First-principles data

crystal  symmetry  theory  result
CsNaF2  Pna21  r2SCAN  volume of the unit cell (16 atoms) 370.4 Å³
Ag5Al  P2/m  EAM (force field)  volume of the unit cell 101.5 Å³; number of formula units Z 1; volume per atom 16.92 Å³
TaNbC2  P4/mmm  r2SCAN  volume of the unit cell (4 atoms) 44.72 Å³
pyrochlore Nd2Tc2O7  -  r2SCAN  volume of the unit cell 1141 Å³; number of atoms in the cell 88
rock-salt silicon carbide  -  r2SCAN  volume of the unit cell 65.30 Å³; number of formula units Z 4
D019 trititanium aluminide  -  r2SCAN  volume of the unit cell (8 atoms) 132.5 Å³; volume per atom 16.56 Å³
Cs2SrS2O8  R-3m  LDA  volume of the unit cell (hexagonal axes) 597.3 Å³; number of formula units Z 3; volume per atom 15.32 Å³
GeAl  Cmmm  optB86b-vdW  volume of the unit cell 71.59 Å³; number of formula units Z 2
MgCd3Te2Se2  Cmm2  PBEsol+D3(BJ)  volume of the unit cell 483.6 Å³; number of formula units Z 2
mercury indium sulfide  I-4  PBEsol+D3  volume of the unit cell (14 atoms) 339.0 Å³
Ba2ScSbO6  Fm-3m  r2SCAN  volume of the unit cell (40 atoms) 555.6 Å³
In2RuO6  P21212  r2SCAN  volume of the unit cell (Z = 2) 219.4 Å³
Na3CuHg2Ge2S8  C2  PBEsol  volume of the unit cell 744.5 Å³; number of formula units Z 2; volume per atom 23.27 Å³
MoCuNi2  I-4m2  PBEsol  volume of the unit cell 94.20 Å³; number of atoms in the cell 8; volume per atom 11.78 Å³
lithium nitrate  R-3c  SevenNet-0+D3(BJ) (machine-learned potential)  volume of the unit cell (hexagonal axes) 289.1 Å³; number of formula units Z 6
IrPd2Sn4  R-3m  PBEsol  volume of the unit cell (hexagonal axes) 433.1 Å³; number of atoms in the cell 21; volume per atom 20.63 Å³
SbBS3  P213  r2SCAN  volume of the unit cell 597.6 Å³; number of atoms in the cell 20
cubic STO  Pm-3m  optB88-vdW  volume of the unit cell 60.88 Å³; number of atoms in the cell 5
NbW4  I4/m  PBEsol  volume of the unit cell (Z = 2) 159.9 Å³; volume per atom 15.99 Å³
Ca3GaO  Pm-3m  r2SCAN  volume of the unit cell (Z = 1) 108.8 Å³
LaZrNbO6  P-31c  r2SCAN  volume of the unit cell 259.4 Å³; number of atoms in the cell 18
Ba2Au4Zn3Ga  P-4m2  PBEsol  volume of the unit cell (Z = 1) 220.0 Å³
monoclinic cobalt monogermanide  C2/m  r2SCAN  volume of the unit cell 207.4 Å³; number of atoms in the cell 16
MgCuSn  P4/nmm  PBEsol  volume of the unit cell (6 atoms) 114.2 Å³
Al3InP2Sb2  Cm  r2SCAN  volume of the unit cell 413.7 Å³; number of atoms in the cell 16
LCO  P63/mmc  PBEsol  volume of the unit cell (8 atoms) 64.89 Å³
PbZnSSe  P-6m2  LDA  volume of the unit cell 216.4 Å³; number of formula units Z 2
CdPt5Pd2  I4/mmm  LDA+SOC  volume of the unit cell (16 atoms) 238.3 Å³
sodium lanthanum titanate  P4/mmm  SevenNet-l3i5 (machine-learned potential)  volume of the unit cell (10 atoms) 119.6 Å³
Sc3In2Ga  P4/mmm  PBEsol  volume of the unit cell (Z = 1) 122.3 Å³; volume per atom 20.38 Å³
sillenite Bi12TiO20  -  revPBE+D3  volume of the unit cell 1052 Å³; number of atoms in the cell 66
Ge2Sb2STe4  R3m  vdW-DF-C09  volume of the unit cell (hexagonal axes, 27 atoms) 783.6 Å³